First-principles data

C22H40N4 [P-1] was studied in r2SCAN+rVV10, where its mean Bader charge (C) equals 0.18 e, its mean Bader charge (H) equals 0.03 e and its mean Bader charge (N) equals -1.27 e. C14H10Cl2N4 [C2/c] was studied in r2SCAN+rVV10 shifted to the HSE06 gap, where its onset of direct absorption at 1 per μm equals 3.61 eV, its theoretical onset above band gap equals 0.12 eV, its onset of direct absorption at 10 per μm equals 4.00 eV, its direct absorption at 589 nm equals 0.00 per μm and its efficiency of an ideal solar cell 0.5 μm thick by direct absorption equals 0.7 %. CaHgPH [P63mc] was studied in AK13, where its theoretical band gap equals 1.45 eV. BiCd2Cs2P [P4mm] was studied in PET-OMat-S (machine-learned potential), where its volume equals 35.9 Å³ per atom. C4H16Cl4FeN2 [P21/c] (under 1 GPa) was studied in r2SCAN+D3(BJ) (remark: without LO-TO splitting), where its top optical phonon equals 3367 cm⁻¹. Within r²SCAN, CoHf4Ni3 [Pmm2] is found to have a density of 12.4 g/cm³. Within r²SCAN, Bi2O3 [P-421c] is found to have a largest Pockels coefficient of 1.89 pm/V, a largest n3r of 25.9 pm/V and a largest n3r over the permittivity along the field of 0.65 pm/V. Within r²SCAN, CaInLaSn [Pmmm] is found to have a field gradient Vzz (Sn) of -17.0 ×10²¹ V/m² and a field gradient's asymmetry (Sn) of 0.63. Within r2SCAN+rVV10, Cu3Ga3In2P2S6 [P-4m2] is found to have an energy of formation of -0.61 eV per atom. Y2PtAg [Pmc21] was studied in r²SCAN, where its elastic constant (C44) equals 25.4 GPa, its elastic constant (C55) equals 35.8 GPa and its elastic constant (C66) equals 33.7 GPa. Within r²SCAN, V3Ru2Rh [P4/mmm] is found to have a Curie temperature of 607 K, a mean field temperature of 719 K, a Curie Weiss temperature of 719 K and a magnon bandwidth of 612 meV. Within r²SCAN, As2Mg3Mo6Se6 [R-3] is found to have a net moment of 0.00 μB per atom. Within r²SCAN, ZrFe4Sb [F-43m] is found to have a colour CIELAB (L*) of 81, a colour CIELAB (a*) of -1, a colour CIELAB (b*) of 3 and a colour CIELAB (C*) of 3. amorphous Zr0.46Zn0.3Hf0.14Ta0.1O1.75 was studied in r2SCAN+rVV10 (remark: a learned potential made the glass), where its Cahill-Pohl minimum thermal conductivity at 300 K equals 0.97 W/(m K), its Cahill-Pohl minimum thermal conductivity at high temperature equals 1.1 W/(m K), its longitudinal speed of sound equals 5.22 km/s and its transverse speed of sound equals 2.67 km/s. Within r2SCAN+rVV10, Ce2Na3Se6Zr [C2/m] is found to have an electrons per atom (filled shells, Ce 5d) of 1.8, an electrons per atom (filled shells, Ce 4f) of 1.3, a band centre from the valence band top (filled shells, Ce 4f) of -0.53 eV, an electrons per atom (filled shells, Zr 4d) of 2.7, an electrons per atom (filled shells, Se 4p) of 4.8 and a band centre from the valence band top (filled shells, Se 4p) of -3.45 eV. Within r²SCAN, the (10-10) surface of NaNbS2 [P63/mmc] (ending in S over NaNb) is found to have an outer atoms move out from slab middle (S) of 0.01 Å.